monoclinic SiP2O7 [P21/c], at 600 K by DFT-r2SCAN → median free path (heat carriers) 7.3 nm, median speed (heat carriers) 3.7 km/s, median lifetime (heat carriers) 2.2 ps
InAlS3 [Cmc21], at 300 K by r2SCAN+rVV10 → median free path (heat carriers) 89 nm, median speed (heat carriers) 2.6 km/s, median lifetime (heat carriers) 30 ps